## tetragonal BaSSe₂Ti (P4/mmm)
r2SCAN+rVV10 results
Ti NQCC (absolute value): 20.0 MHz
highest Ti NQR frequency: 4.28 MHz
zz component of the Se electric-field-gradient tensor in its principal axis system: 11.1 ×10²¹ V/m²
Se quadrupolar asymmetry parameter ηQ: 0.36
zz component of the S electric-field-gradient tensor in its principal axis system: 2.07 ×10²¹ V/m²
S quadrupolar asymmetry parameter ηQ: 0.00

## orthorhombic Al₃Pt₄Sr₂ (Cmce)
r²SCAN results
Drude plasma frequency: 3.54 eV
vF,rms: 4.85 ×10⁵ m/s
λ × ρ0: 20.8 ×10⁻¹⁶ Ω m²
lowest Drude plasma frequency: 3.23 eV
max. plasma freq.: 3.78 eV
resistivity scaling figure of merit ρλ for the best axis: 17.8 ×10⁻¹⁶ Ω m²